Computed values

crystal  symmetry  functional  remark  result  observed
gallium(III) antimonide-I  -  PBE+D3(BJ)  doubtful: the k-mesh, or the interpolation on it, may be too coarse  longitudinal sound velocity v_l (polycrystalline) 3.665 km/s; transverse wave speed c_T in a polycrystalline solid 1.837 km/s; Θ_D (elastic) 198.8 K  longitudinal speed of sound = 4.26 km/s (298 K), transverse speed of sound = 2.52 km/s, Debye temperature = 266 K
CoB (cobalt monoboride)  I41/amd  DFT-r2SCAN  -  ΔH_f -0.3 eV per atom  -